Calculated properties

DFT (r2SCAN) predicts that BaHf$_{2}$O$_{5}$ (C2/m, monoclinic) has a dimensionless Fröhlich coupling strength for electrons of 4.06, an electron polaron binding energy E$_{p}$ of 227 meV, an electron polaron effective mass of 3.1 mₑ and an average LO phonon energy of 54 meV.
r2SCAN+rVV10 predicts that the InSb (110) [F-43m]/CuInTe$_{2}$ (110) [I-42d] interface has an ideal work of separation (W$_{sep}$) of 0.992 J m-2, a shortest nearest-neighbor distance across the interface of 2.52 Å and an interfacial dipole energy of -0.186 eV.
DFT (r2SCAN) predicts that InGa$_{3}$SbAs$_{3}$ (P1, triclinic) has a G$_{H}$ of 37.89 GPa, a VRH-averaged elastic modulus E of 94.52 GPa, a Poisson's ratio (Hill) of 0.247, a calculated Vickers hardness (empirical relation) of 5.721 GPa and an aggregate compressional wave velocity V$_{P}$ of 4.558 km s⁻¹.
DFT (r2SCAN) gives Sr$_{2}$Pt$_{6}$GaB (R-3m, rhombohedral) a hyperbolic bandwidth of 0.00 eV and an average interband contribution to Im(ε) in the 800–2500 nm range of 23.
DFT (r2SCAN) gives CaHfO3 (R-3) a Ca root mean square displacement (1D RMSD) at 0 K of 0.046 Å, a Hf root mean square displacement (1D RMSD) at 0 K of 0.028 Å and an O root mean square displacement (1D RMSD) at 0 K of 0.055 Å.
DFT (r2SCAN) predicts that CsVO2(SeO3) (P21) has a shear modulus G of 12.3 GPa, a Young modulus of 32.1 GPa, a Poisson ratio of 0.31, a crystal density of 3.83 g cm⁻³, a hydrostatic bulk modulus of 26.8 GPa and a universal anisotropic index of 0.61.
DFT (r2SCAN) predicts that Ga4Al2O9 (P-3c1) has a V$_{zz}$ at the Al nucleus of 0.57 ×10²¹ V/m², an EFG asymmetry parameter η at the Al site of 0.00, an Al quadrupolar coupling constant C$_{Q}$ (absolute value) of 2.01 MHz and a highest Al NQR frequency of 0.604 MHz.
DFT (r2SCAN) gives MgRhF$_{6}$ (P312, trigonal) an ω$_{max}$ of 667 cm^-1, a zone-center wavenumber ν$_{LO}$ of the highest longitudinal mode of 663 cm^-1, a phonon band center of 311 cm^-1, a Debye temperature Θ$_{D}$ based on the mean phonon frequency ⟨ω⟩ of 596 K, a max. phononic bandgap width of 49 cm^-1 and an energy of zero-point lattice vibrations of 57.7 meV atom⁻¹.
r2SCAN with spin–orbit coupling gives TlGeRuO6 (P312) an orbital moment of O with magnetisation in the [1 0 −0.05] direction of 0.002 Bohr magnetons.
r2SCAN+rVV10 gives KGdTeSe (R3m, rhombohedral) a paramagnetic Curie–Weiss temperature of -8.4 K.
PBEsol+DMFT at 600 K gives Fe9O10 (P-1) a magnetic-ion share of the DOS at whichever edge of that gap has the smaller share of 85 %.
DFT (r2SCAN) gives TlCuCl₂F (I4/mcm, tetragonal) an energy above the convex hull of 9 meV atom⁻¹, an atomization energy per atom of 3.15 eV/atom, a crystal density of 5.63 g cm⁻³ and a formation energy with SOC of -1.219 eV/atom.
r2SCAN+rVV10 predicts that the C (110) [Fd-3m]/GeO$_{2}$ (110) [P4$_{2}$/mnm] interface has a shortest nearest-neighbor distance across the interface of 1.38 Å.
hybrid DFT (HSE06) gives a vacancy–niobium defect pair (V$_{\mathrm{W}}$–Nb$_{\mathrm{W}}$) in 2H-WS$_{2}$ (P6$_{3}$/mmc, hexagonal) (remark: Nb_W–v_W(-3) may not be converged; another spin is within 0.1 eV) a total magnetic moment in charge state -3 of 0 Bohr magnetons.
r2SCAN+rVV10 predicts that Cs$_{6}$PaO$_{6}$ (R-3, rhombohedral) has a minimum Pa–O interatomic distance of 2.17 Å and a minimum Cs–O interatomic distance of 2.83 Å.
DFT (r2SCAN) gives Zn$_{6}$Ga$_{8}$Al (P-31m, trigonal) a free-carrier plasma energy without interband screening of 8.71 eV, a smallest eigenvalue of the unscreened plasma frequency tensor of 7.82 eV, a position of the lowest plasmon resonance of 13.14 eV, a plasmonic quality factor −ε$_{1}$/ε$_{2}$ at 633 nm of 1.3, a solar absorptivity of the opaque material of 14 % and a light transmittance τ$_{v}$ of a 10 nm layer of 11 %.